Computed values

Compound	Space group	Functional	Result	experiment
BaPdNpO6	P-31c	r²SCAN	magnetisation 0.080 T	-
Ba3Pd2ScO9	P-3m1	r²SCAN	magnetisation 0.058 T; spin polarisation at Fermi level -90 %	-
NpPS	Cm	r²SCAN	magnetisation 0.003 T; spin polarisation at Fermi level -9 %	-
CeP5O14	Pmna	r2SCAN+U	magnetisation 0.044 T	-
V$_3$Mn$_2$Fe	P4/mmm	r²SCAN	magnetisation 0.17 T; spin polarisation at Fermi level 20 %	-
Fe$_4$Ni	Fmmm	r²SCAN	magnetisation 2.31 T; spin polarisation at Fermi level -66 %	Fe0.8Ni0.2 (alloy): saturation moment per atom = 2.22 μB
C$_6$H$_{18}$O$_6$OsP$_3$S$_6$	C2/c	r2SCAN+rVV10	magnetisation 0.025 T	-
BaSnVF$_6$	P1	r2SCAN+U	magnetisation 0.25 T	-
Li3Sc2US6 (lithium scandium uranium sulfide)	C2/m, monoclinic	r²SCAN	magnetisation 0.15 T; spin polarisation at Fermi level 99 %	-
Na$_2$InNpCl$_6$	R3	r2SCAN+U	magnetisation 0.16 T	-